Computed values

[DFT-PBE] hexagonal Zn4InGaO7 [#194]: unit cell volume = 318.8 Å³, number of atoms in the cell = 26
[SevenNet-0 (machine-learned potential)] tetragonal ordered Hf0.5Zr0.5B [#123]: volume of the conventional unit cell = 57.93 Å³, number of atoms in the cell = 4
[DFT (r2SCAN)] tetragonal VMnSb4 [#97]: cell volume (12 atoms) = 254.6 Å³
[MACE-MPA-0 (machine-learned potential)] monoclinic Ru2PtAl3 [#10]: cell volume (Z = 1) = 82.23 Å³
[DFT (r2SCAN)] Ca3Bi2Te6 [R-3m]: volume of the conventional unit cell (hexagonal axes) = 1137 Å³, number of formula units Z = 3
[DFT (r2SCAN)] orthorhombic ScPtGe [#62]: conventional cell volume (Z = 8) = 420.5 Å³
[DFT (r2SCAN)] Pr2Tc3O9 [P-3c1]: unit-cell volume (28 atoms) = 358.4 Å³
[r2SCAN+U] triclinic Mn5Sb2F30 [#2]: volume of the unit cell = 461.4 Å³, number of atoms in the cell = 37
[SevenNet-0 (machine-learned potential)] ZrTiSe4 [P-4m2]: cell volume = 136.6 Å³, number of formula units Z = 1
[r2SCAN+rVV10] TiP2O7 [Pba2]: unit-cell volume (80 atoms) = 1058 Å³, volume per atom = 13.23 Å³
[AM05] tetragonal NiPdSi2 [#99]: conventional cell volume (Z = 1) = 50.35 Å³, volume per atom = 12.59 Å³
[r2SCAN+rVV10] TlSr2PuBr8 [P2/m]: volume of the unit cell = 447.0 Å³, number of formula units Z = 1
[DFT (r2SCAN)] CdO [Fm-3m]: unit cell volume (8 atoms) = 105.4 Å³
[SevenNet-0 (machine-learned potential)] monoclinic ordered Hf1.25Zr0.75O [#8]: volume of the unit cell = 379.3 Å³, number of atoms in the cell = 24
[SCAN+rVV10] tetragonal NbRu2Cu [#123]: unit-cell volume (4 atoms) = 55.19 Å³
[DFT (r2SCAN)] BaLaThSc2SiSbS [P4/nmm]: unit cell volume = 448.8 Å³, number of formula units Z = 2